{"formula": "TiWRu3Co2Ni", "sg": "I212121, no. 24", "xc": "PET-OMat-S (machine-learned potential)", "unit-cell volume [Å³]": 416.8, "number of formula units Z": 4, "volume per atom [Å³]": 13.03}
{"formula": "VNi5", "sg": "Cmmm", "xc": "PBEsol", "unit-cell volume [Å³]": 127.5, "number of atoms in the cell": 12}
{"formula": "TiMoPtAl3", "sg": "Amm2, no. 38", "xc": "HSEsol", "cell volume [Å³]": 176.2, "number of atoms in the cell": 12, "volume per atom [Å³]": 14.68}
{"formula": "IrGe2", "sg": "Pnnm, no. 58", "xc": "HSE12s", "volume of the unit cell [Å³]": 101.2, "number of formula units Z": 2, "volume per atom [Å³]": 16.86}
{"formula": "W3GeSi5", "sg": "I4mm, no. 107", "xc": "PET-MAD-S 1.6 (machine-learned potential)", "unit cell volume (18 atoms) [Å³]": 245.1, "volume per atom [Å³]": 13.61}
{"formula": "VBeSi", "sg": "P63/mmc, no. 194", "xc": "r2SCAN", "volume of the conventional unit cell (6 atoms) [Å³]": 67.80}
{"formula": "SrAlGe", "sg": "P-6m2", "xc": "r2SCAN+rVV10", "volume of the unit cell [Å³]": 75.48, "number of atoms in the cell": 3}
{"formula": "Eu3AsBr3", "sg": "I4132", "xc": "PBE+U", "volume of the unit cell [Å³]": 2007, "number of formula units Z": 8}
{"formula": "ordered HfSnSe1.5S2.5", "sg": "Cm, no. 8", "xc": "PBE+D3(BJ)", "conventional cell volume (24 atoms) [Å³]": 564.4}
{"formula": "AuHf4S8", "sg": "F-43m", "xc": "r2SCAN", "unit-cell volume (Z = 4) [Å³]": 1158}
{"formula": "YSiB3O8", "sg": "P21/c", "xc": "r2SCAN", "cell volume (Z = 4) [Å³]": 494.0}
{"formula": "Ni3Sb2S2", "sg": "R-3c", "xc": "r2SCAN", "unit-cell volume (hexagonal axes) [Å³]": 724.1, "number of formula units Z": 6}